Simulation summary

MACE-MPA-0 (machine-learned potential) predicts that YLuZr$_2$O$_7$ [No. 74] has a cell volume (Z = 4) of 584.6 Å³.

LDA gives Sn$_3$GeS$_6$Se$_2$ [No. 12] a cell volume of 534.8 Å³ and a number of atoms in the cell of 24.

r2SCAN+rVV10 gives TlSbTe$_2$ [No. 166] a cell volume (hexagonal axes, 12 atoms) of 401.3 Å³.

PBE predicts that LiSc4Sn3 [P-31m] has a cell volume of 366.4 Å³ and a number of formula units Z of 2.

r2SCAN+U+rVV10 gives CoP2I6 [C2/c] a cell volume of 1387 Å³, a number of formula units Z of 4 and a volume per atom of 38.54 Å³.

HSEsol gives HfRhNiCu [No. 47] a cell volume (4 atoms) of 53.90 Å³ and a volume per atom of 13.47 Å³.

PBE predicts that In6P5As [R3] has a cell volume (hexagonal axes, 36 atoms) of 969.7 Å³ and a volume per atom of 26.94 Å³.

r2SCAN+rVV10 gives BS$_2$F$_3$ [No. 15] a cell volume (24 atoms) of 435.1 Å³.

MACE-MPA-0 (machine-learned potential) gives ScGaN2 [R-3m] a cell volume (hexagonal axes, 24 atoms) of 254.1 Å³.

OFR2 predicts that HfZrPt$_2$ [No. 99] has a cell volume of 74.74 Å³, a number of formula units Z of 1 and a volume per atom of 18.69 Å³.

r2SCAN gives hauerite (MnS$_2$) [No. 205] a cell volume (Z = 4) of 222.7 Å³ and a volume per atom of 18.56 Å³.

r2SCAN+rVV10 gives HgCdTeS [No. 160] a cell volume (hexagonal axes, 12 atoms) of 356.9 Å³ and a volume per atom of 29.74 Å³.